compound; space group; case; method; remark; result
NiPdAl; P4/nmm; -; DFT-r2SCAN; -; "modulus of elasticity in shear 30.4 GPa; modulus of elasticity 86.0 GPa; ν 0.42; ρ 8.07 g/cm³; hydrostatic bulk modulus 169 GPa; A_U 33"
BaEuSn; Pnma; -; DFT-r2SCAN; -; "Eu–Sn nearest-neighbor distance 3.34 Å; Ba–Sn nearest-neighbor distance 3.62 Å"
Ce2YN3; Immm; -; DFT-r2SCAN; -; "CIELAB lightness 63; a* coordinate in CIELAB color space -5; b* coordinate in CIELAB colour space 15; chroma (C*_ab) 16"
Fr2S3; Cmc21; -; r²SCAN+rVV10; -; average volume per atom 35.1 Å³/atom
CsLa3F10; Fm-3m; -; r²SCAN shifted to the HSE06 gap; -; "RI (long-wavelength limit) 1.54; clamped-ion dielectric permittivity ε(∞) 2.38; n at 589 nm 1.55; Abbe coefficient 90; threshold energy for direct absorption of 1 per micrometer 9.11 eV; calculated offset of the absorption onset above the band gap 0.22 eV"
C12H10BiBr3N2; P-1; -; r²SCAN+rVV10; -; VB1–VB2 splitting 0.07 eV
stannite Cu2HgSiTe4; I-42m; +1.6% uniaxial strain along [100], other dimensions held; GW (G0W0@r²SCAN); -; calculated band gap E_g 0.44 eV
Li3UN3; P-31m; -; DFT-HSE06; -; E_form -0.96 eV/atom
Pd5AuBi4; I4; -; DFT-r2SCAN; -; average volume per atom 20.9 Å³/atom
AgPuS2; P21/m; -; DFT-HSE06; -; calculated smallest valence-to-conduction band separation at the same k-point 2.60 eV
K3Cu3As2; R-3m; -; r²SCAN with spin–orbit coupling; The undoped crystal's own electrons and holes change the coefficient by 10 μV/K or more up to 10¹⁸ per cm³ at 900 K, and the second set's often at heavier doping and lower temperature too. Those values hang on the gap, and on giving electrons and holes the same relaxation time. r2SCAN usually makes a gap too narrow. HSE06 gives these bands a gap of 2.04 eV; "intrinsic a-axis conductivity normalised by the relaxation time τ at 900 K 0.0034 ×10¹⁸ per Ω m s; undoped electrical conductivity over relaxation time along the c axis at 900 K 0.0016 ×10¹⁸ per Ω m s"
Mo3Rh; P63/mmc; -; DFT-r2SCAN; -; "ρ 10.68 g/cm³; mean distance to the closest neighbouring atom 2.706 Å; length of lattice vector a 5.690 Å; c 4.336 Å; mean Mo-site bond distance (CN = 12) 2.778 Å"